First-principles data

According to r²SCAN with HSE06 band edges, interstitial Mg in MgBe2S3 [Cc] (remark: further charges may be stable) has a (2+/1+) double donor level below the conduction band of 0.96 eV, a (1+/0) donor level above the valence band of 3.61 eV and a donor ionization energy (1+/0) of 0.51 eV.